Calculated properties

formula	method	ρ_calc [g cm⁻³]	formation energy ΔEcp relative to the most competing phases [meV/atom]
pyrochlore Lu2Ru2O7	r²SCAN+U	8.66	-45